Within MACE-MPA-0 (machine-learned potential), SnBi2ZrO6 (space group R3) is found to have a cell volume (hexagonal axes) of 490.8 Å³ and a number of atoms in the cell of 30. Within r2SCAN, FrK2As (space group Fm-3m) is found to have a cell volume (16 atoms) of 587.8 Å³. Within PBE, cubic SrF2 (space group Fm-3m) is found to have a cell volume of 200.9 Å³, a number of formula units Z of 4 and a volume per atom of 16.74 Å³. Within r2SCAN, Mg2Sc2MnS6 (space group C2/m) is found to have a cell volume (Z = 2) of 426.3 Å³. CaNiAl (space group Pbcm) was studied in SevenNet-l3i5 (machine-learned potential), where its cell volume (12 atoms) equals 231.1 Å³ and its volume per atom equals 19.26 Å³. SnSi2Ge3 (space group Cc) was studied in PET-OMAD-S (machine-learned potential), where its cell volume equals 560.0 Å³ and its number of atoms in the cell equals 24. Within PET-OMAD-S (machine-learned potential), InPSSe3 (space group P1) is found to have a cell volume of 157.8 Å³ and a number of atoms in the cell of 6. Within PBEsol, MoPd3 (space group Pmm2) is found to have a cell volume of 58.39 Å³ and a number of formula units Z of 1.